Computed values

Task: estimate the LDA result for ZnCu2GeTe4 (Ama2) (remark: doubtful: it includes the strain energy of another functional's geometry).
Answer: total-energy difference E − E(ordered I-4) 45.69 meV per atom

Q: What does r2SCAN0 give for CuAgGa2Se4 (copper silver gallium selenide) (P1) (remark: doubtful: it includes the strain energy of another functional's geometry)?
A: The total-energy difference E − E(ordered I-4) is 69.00 meV per atom.